Compound & Space group & Method & Result \\
\hline
La2Ag & I4/mmm & r²SCAN & imaginary dielectric function ε$_{2}$ (interband only) at 0.5 eV 33; imaginary dielectric function ε$_{2}$ (interband only) at 0.75 eV 41; imaginary dielectric function ε$_{2}$ (interband only) at 1 eV 32; imaginary dielectric function ε$_{2}$ (interband only) at 1.25 eV 33; imaginary dielectric function ε$_{2}$ (interband only) at 1.5 eV 29; imaginary dielectric function ε$_{2}$ (interband only) at 2 eV 19 \\
Y2CuGe3 & Fmmm & r²SCAN & imaginary dielectric function ε$_{2}$ (interband only) at 3 eV 14; imaginary dielectric function ε$_{2}$ (interband only) at 5 eV 9.3 \\
Sr2Pd3Ga4Si & P-4m2 & r²SCAN & imaginary dielectric function ε$_{2}$ (interband only) at 0.5 eV 75; imaginary dielectric function ε$_{2}$ (interband only) at 0.75 eV 54; imaginary dielectric function ε$_{2}$ (interband only) at 1 eV 46; imaginary dielectric function ε$_{2}$ (interband only) at 1.25 eV 26; imaginary dielectric function ε$_{2}$ (interband only) at 1.5 eV 20; imaginary dielectric function ε$_{2}$ (interband only) at 2 eV 16 \\
orthorhombic SrPt & #62 & r²SCAN & imaginary dielectric function ε$_{2}$ (interband only) at 0.5 eV 20; imaginary dielectric function ε$_{2}$ (interband only) at 0.75 eV 38; imaginary dielectric function ε$_{2}$ (interband only) at 1 eV 28; imaginary dielectric function ε$_{2}$ (interband only) at 1.25 eV 24; imaginary dielectric function ε$_{2}$ (interband only) at 1.5 eV 18; imaginary dielectric function ε$_{2}$ (interband only) at 2 eV 12 \\
Sc6Ge2AsSe3 & C2/m & r²SCAN & imaginary dielectric function ε$_{2}$ (interband only) at 0.5 eV 1.1; imaginary dielectric function ε$_{2}$ (interband only) at 0.75 eV 3.6; imaginary dielectric function ε$_{2}$ (interband only) at 1 eV 8.1; imaginary dielectric function ε$_{2}$ (interband only) at 1.25 eV 11; imaginary dielectric function ε$_{2}$ (interband only) at 1.5 eV 13; imaginary dielectric function ε$_{2}$ (interband only) at 2 eV 13 \\
tetragonal MgAgZnAl$_{2}$ & #107 & r²SCAN & imaginary dielectric function ε$_{2}$ (interband only) at 3 eV 15; imaginary dielectric function ε$_{2}$ (interband only) at 5 eV 2.8 \\
Pd3Ag4Au4 & Immm & r²SCAN & imaginary dielectric function ε$_{2}$ (interband only) at 3 eV 9.0; imaginary dielectric function ε$_{2}$ (interband only) at 5 eV 4.7 \\
K4P3 & Cmcm & r2SCAN+rVV10 & imaginary dielectric function ε$_{2}$ (interband only) at 0.5 eV 0.11; imaginary dielectric function ε$_{2}$ (interband only) at 0.75 eV 0.01; imaginary dielectric function ε$_{2}$ (interband only) at 1 eV 0.16; imaginary dielectric function ε$_{2}$ (interband only) at 1.25 eV 0.52; imaginary dielectric function ε$_{2}$ (interband only) at 1.5 eV 1.7; imaginary dielectric function ε$_{2}$ (interband only) at 2 eV 1.5 \\
orthorhombic copper diphosphide (CuP$_{2}$) & #33 & r²SCAN & imaginary dielectric function ε$_{2}$ (interband only) at 3 eV 6.5; imaginary dielectric function ε$_{2}$ (interband only) at 5 eV 9.9 \\
monoclinic Mg$_{2}$ScNb$_{3}$N$_{6}$ & #12 & r²SCAN & imaginary dielectric function ε$_{2}$ (interband only) at 3 eV 6.6; imaginary dielectric function ε$_{2}$ (interband only) at 5 eV 3.7 \\
Ru2GaGe & P4/mmm & r²SCAN & imaginary dielectric function ε$_{2}$ (interband only) at 3 eV 13; imaginary dielectric function ε$_{2}$ (interband only) at 5 eV 7.1 \\
cubic CaLaMgZn & #216 & r²SCAN & imaginary dielectric function ε$_{2}$ (interband only) at 0.5 eV 50; imaginary dielectric function ε$_{2}$ (interband only) at 0.75 eV 32; imaginary dielectric function ε$_{2}$ (interband only) at 1 eV 23; imaginary dielectric function ε$_{2}$ (interband only) at 1.25 eV 18; imaginary dielectric function ε$_{2}$ (interband only) at 1.5 eV 17; imaginary dielectric function ε$_{2}$ (interband only) at 2 eV 20 \\
orthorhombic MoRh$_{2}$Cu & #59 & r²SCAN & imaginary dielectric function ε$_{2}$ (interband only) at 0.5 eV 86; imaginary dielectric function ε$_{2}$ (interband only) at 0.75 eV 67; imaginary dielectric function ε$_{2}$ (interband only) at 1 eV 49; imaginary dielectric function ε$_{2}$ (interband only) at 1.25 eV 44; imaginary dielectric function ε$_{2}$ (interband only) at 1.5 eV 37; imaginary dielectric function ε$_{2}$ (interband only) at 2 eV 40 \\
orthorhombic Hf$_{3}$Co$_{2}$Ir & #65 & r²SCAN & imaginary dielectric function ε$_{2}$ (interband only) at 0.5 eV 40; imaginary dielectric function ε$_{2}$ (interband only) at 0.75 eV 26; imaginary dielectric function ε$_{2}$ (interband only) at 1 eV 24; imaginary dielectric function ε$_{2}$ (interband only) at 1.25 eV 18; imaginary dielectric function ε$_{2}$ (interband only) at 1.5 eV 15; imaginary dielectric function ε$_{2}$ (interband only) at 2 eV 14 \\
WCrRh6 & P4/mmm & r²SCAN & imaginary dielectric function ε$_{2}$ (interband only) at 0.5 eV 100; imaginary dielectric function ε$_{2}$ (interband only) at 0.75 eV 62; imaginary dielectric function ε$_{2}$ (interband only) at 1 eV 53; imaginary dielectric function ε$_{2}$ (interband only) at 1.25 eV 48; imaginary dielectric function ε$_{2}$ (interband only) at 1.5 eV 50; imaginary dielectric function ε$_{2}$ (interband only) at 2 eV 46 \\
orthorhombic CaLaNi$_{2}$In$_{4}$ & #38 & r²SCAN & imaginary dielectric function ε$_{2}$ (interband only) at 3 eV 14; imaginary dielectric function ε$_{2}$ (interband only) at 5 eV 6.6 \\
monoclinic Y$_{4}$SiPS$_{2}$ & #10 & r²SCAN & imaginary dielectric function ε$_{2}$ (interband only) at 3 eV 7.5; imaginary dielectric function ε$_{2}$ (interband only) at 5 eV 6.7 \\
orthorhombic ordered Ba$_{0.5}$Sr$_{0.5}$Au$_{2}$ & #71 & r²SCAN & imaginary dielectric function ε$_{2}$ (interband only) at 3 eV 6.1; imaginary dielectric function ε$_{2}$ (interband only) at 5 eV 5.0 \\
monoclinic Y$_{3}$Zn$_{4}$Al$_{7}$ & #12 & r²SCAN & imaginary dielectric function ε$_{2}$ (interband only) at 3 eV 21; imaginary dielectric function ε$_{2}$ (interband only) at 5 eV 6.9 \\
tetragonal Ca$_{2}$Rh$_{2}$Sn & #127 & r²SCAN & imaginary dielectric function ε$_{2}$ (interband only) at 3 eV 13; imaginary dielectric function ε$_{2}$ (interband only) at 5 eV 4.7 \\
tetragonal Ba$_{2}$Pt$_{3}$AgGa$_{4}$ & #115 & r²SCAN & imaginary dielectric function ε$_{2}$ (interband only) at 0.5 eV 80; imaginary dielectric function ε$_{2}$ (interband only) at 0.75 eV 51; imaginary dielectric function ε$_{2}$ (interband only) at 1 eV 32; imaginary dielectric function ε$_{2}$ (interband only) at 1.25 eV 25; imaginary dielectric function ε$_{2}$ (interband only) at 1.5 eV 22; imaginary dielectric function ε$_{2}$ (interband only) at 2 eV 16 \\
tetragonal CrNi$_{6}$Ir & #139 & r²SCAN & imaginary dielectric function ε$_{2}$ (interband only) at 3 eV 15; imaginary dielectric function ε$_{2}$ (interband only) at 5 eV 5.7 \\
orthorhombic Ba$_{3}$Pb$_{5}$ & #63 & r²SCAN & imaginary dielectric function ε$_{2}$ (interband only) at 3 eV 13; imaginary dielectric function ε$_{2}$ (interband only) at 5 eV 4.9 \\
MoRu2Zn & P4/mmm & r²SCAN & imaginary dielectric function ε$_{2}$ (interband only) at 0.5 eV 32; imaginary dielectric function ε$_{2}$ (interband only) at 0.75 eV 34; imaginary dielectric function ε$_{2}$ (interband only) at 1 eV 36; imaginary dielectric function ε$_{2}$ (interband only) at 1.25 eV 31; imaginary dielectric function ε$_{2}$ (interband only) at 1.5 eV 33; imaginary dielectric function ε$_{2}$ (interband only) at 2 eV 35 \\
orthorhombic Rh$_{3}$Pt$_{3}$Sn$_{2}$ & #47 & r²SCAN & imaginary dielectric function ε$_{2}$ (interband only) at 3 eV 18; imaginary dielectric function ε$_{2}$ (interband only) at 5 eV 7.6 \\
tetragonal CsIrP & #129 & r2SCAN+rVV10 & imaginary dielectric function ε$_{2}$ (interband only) at 3 eV 6.2; imaginary dielectric function ε$_{2}$ (interband only) at 5 eV 3.9 \\
trigonal Mn$_{2}$Ni$_{3}$Ga & #164 & r²SCAN & imaginary dielectric function ε$_{2}$ (interband only) at 3 eV 11; imaginary dielectric function ε$_{2}$ (interband only) at 5 eV 7.4 \\
orthorhombic Sc$_{2}$ZnIn$_{2}$ & #38 & r²SCAN & imaginary dielectric function ε$_{2}$ (interband only) at 3 eV 13; imaginary dielectric function ε$_{2}$ (interband only) at 5 eV 9.3 \\
Ba2Mg3AlSn4 & P-4m2 & r²SCAN & imaginary dielectric function ε$_{2}$ (interband only) at 3 eV 17; imaginary dielectric function ε$_{2}$ (interband only) at 5 eV 4.7 \\
orthorhombic Ti$_{4}$CuC$_{2}$ & #63 & r²SCAN & imaginary dielectric function ε$_{2}$ (interband only) at 3 eV 14; imaginary dielectric function ε$_{2}$ (interband only) at 5 eV 9.4 \\
hexagonal Sr$_{3}$Al$_{4}$Sn$_{2}$ & #189 & r²SCAN & imaginary dielectric function ε$_{2}$ (interband only) at 3 eV 13; imaginary dielectric function ε$_{2}$ (interband only) at 5 eV 3.3 \\
Zr2Co2Ga & Immm & r²SCAN & imaginary dielectric function ε$_{2}$ (interband only) at 3 eV 16; imaginary dielectric function ε$_{2}$ (interband only) at 5 eV 10 \\